Simulation summary

compound & space group & theory & remark & result \\
\hline
Rb3Ag2F6 & I4/mmm & r2SCAN & - & unit cell volume (22 atoms) 420.9 Å³ \\
hexagonal HfRuC & P$\bar{6}$2m, No. 189 & r2SCAN & - & unit cell volume (Z = 3) 111.5 Å³; volume per atom 12.39 Å³ \\
cubic NaLaHfTiO$_{6}$ & F$\bar{4}$3m, No. 216 & SevenNet-0 (machine-learned potential) & - & unit cell volume 513.3 Å³; number of atoms in the cell 40; volume per atom 12.83 Å³ \\
tetragonal Y$_{2}$AgPt$_{5}$P$_{2}$ & I4mm, No. 107 & PET-MAD-S 1.6 (machine-learned potential) & - & unit cell volume 353.7 Å³; number of atoms in the cell 20 \\
orthorhombic TaNbP & Pnma, No. 62 & r2SCAN & - & unit cell volume 189.4 Å³; number of atoms in the cell 12 \\
tetragonal VFePt$_{2}$ & P4/mmm, No. 123 & LDA & doubtful & unit cell volume 52.38 Å³; number of atoms in the cell 4; volume per atom 13.10 Å³ \\
trigonal ThHf$_{2}$Se$_{6}$ & P$\bar{3}$1m, No. 162 & r²SCAN+rVV10 & - & unit cell volume (9 atoms) 251.5 Å³ \\
rock-salt CdTe & Fm$\bar{3}$m, No. 225 & LDA & - & unit cell volume (8 atoms) 210.4 Å³ \\
tetragonal Cu$_{2}$GaBSe$_{4}$ & I$\bar{4}$, No. 82 & r2SCAN & - & unit cell volume (Z = 2) 308.6 Å³; volume per atom 19.29 Å³ \\
IrSb2 & Fm-3m & MACE-MPA-0 (machine-learned potential) & - & unit cell volume (12 atoms) 272.2 Å³ \\
cubic CeOs$_{4}$P$_{12}$ & Im$\bar{3}$, No. 204 & revPBE+D3 & - & unit cell volume 510.3 Å³; number of atoms in the cell 34 \\
trigonal Sn$_{5}$Si$_{3}$ & P3m1, No. 156 & PW91 & - & unit cell volume (8 atoms) 243.5 Å³ \\
orthorhombic Ba$_{3}$Ge$_{4}$ & Cmmm, No. 65 & PET-MAD-S 1.6 (machine-learned potential) & - & unit cell volume 1755 Å³; number of atoms in the cell 56 \\
tetragonal NbAl$_{3}$ & P4/mmm, No. 123 & HSE06 & - & unit cell volume (Z = 1) 66.57 Å³ \\
orthorhombic NaNCO & Cmcm, No. 63 & r²SCAN+rVV10 & - & unit cell volume 220.4 Å³; number of formula units Z 4 \\
orthorhombic Tc$_{6}$Co$_{5}$Ga & Pmma, No. 51 & r2SCAN & - & unit cell volume (Z = 2) 302.4 Å³; volume per atom 12.60 Å³ \\